DFT-r2SCAN gives triclinic Si₃B₂₂C₄ in P1, No. 1 a unit cell volume of 238.1 Å³, a number of formula units Z of 1 and a volume per atom of 8.210 Å³.
rVV10 predicts that orthorhombic TaWMoP₃ in Amm2, No. 38 has a unit cell volume (12 atoms) of 184.8 Å³.
r2SCAN+rVV10 predicts that triclinic Li₅Tl₃Br₁₂ in P-1, No. 2 has a unit cell volume (20 atoms) of 529.8 Å³.
revPBE gives TiNbRu2 in P4/mmm a unit cell volume of 62.07 Å³ and a number of atoms in the cell of 4.
MACE-MPA-0 (machine-learned potential) gives tetragonal Na₂LiTlTe₃ in P4/mmm, No. 123 a unit cell volume (7 atoms) of 244.9 Å³.
DFT-r2SCAN gives trigonal In₄NPSb₂ in P3m1, No. 156 a unit cell volume (Z = 1) of 219.2 Å³ and a volume per atom of 27.40 Å³.
DFT (LDA) predicts that hexagonal ZrAuIn in P6₃/mmc, No. 194 has a unit cell volume (Z = 2) of 116.3 Å³.
DFT-r2SCAN gives orthorhombic Zr₃WN₆ in Iba2, No. 45 a unit cell volume (80 atoms) of 1014 Å³.
SG4 predicts that orthorhombic Ag₂ZnZrSe₄ in Fmm2, No. 42 has a unit cell volume of 815.4 Å³ and a number of formula units Z of 4.
r2SCAN+U predicts that cubic NiSc₂O₄ in Fd-3m, No. 227 has a unit cell volume of 667.5 Å³ and a number of formula units Z of 8.
DFT-HSE06 gives Mg7Zn3Ni5O15 in P1 a unit cell volume of 557.4 Å³ and a number of formula units Z of 2.
PBE+D3(BJ) gives HfSnSe4 in P2/m a unit cell volume of 151.1 Å³ and a number of formula units Z of 1.